DFT results

Compound	Symmetry	Theory	Result
tetragonal PdRhMg4	P4/mmm	DFT (r2SCAN)	resistivity times mean free path along worst axis 13.2 ×10⁻¹⁶ Ω m²
tetragonal Zn6PdSr	P4/mmm	DFT (r2SCAN)	resistivity times mean free path along worst axis 13.9 ×10⁻¹⁶ Ω m²
Ti2VSi2	P4/mbm	DFT (r2SCAN)	resistivity times mean free path along worst axis 25.6 ×10⁻¹⁶ Ω m²
tetragonal Al2Ga2Ce	I4/mmm	DFT (r2SCAN)	resistivity times mean free path along worst axis 14.9 ×10⁻¹⁶ Ω m²; spin polarisation of current -7 %
tetragonal Rh3CoTi4	P4/mmm	DFT (r2SCAN)	resistivity times mean free path along worst axis 18.3 ×10⁻¹⁶ Ω m²; spin polarisation of current 7 %
Zr3Rh2Au	P4/mmm	DFT (r2SCAN)	resistivity times mean free path along worst axis 25.7 ×10⁻¹⁶ Ω m²
orthorhombic Zn2CuNi	Pmmn	DFT (r2SCAN)	resistivity times mean free path along worst axis 10.9 ×10⁻¹⁶ Ω m²
CaIrGa2Al2	Pmma	DFT (r2SCAN)	resistivity times mean free path along worst axis 31.9 ×10⁻¹⁶ Ω m²